DFT results

| Compound | Space group | Theory | Result |
|---|---|---|---|
| chalcopyrite copper gallium selenide | - | optB88-vdW | conventional cell volume (Z = 4) 368.3 Å³ |
| Li₂CdGeS₂Se₂ | #5 | DFT (PBEsol) | conventional cell volume (16 atoms) 356.5 Å³ |
| ordered BaTeSe₁.₅S₀.₅ | #42 | PET-OMAD-S (machine-learned potential) | conventional cell volume 944.0 Å³; number of atoms in the cell 32 |
| zinc-blende lithium iodide | - | DFT (PBEsol) | conventional cell volume (Z = 4) 253.9 Å³ |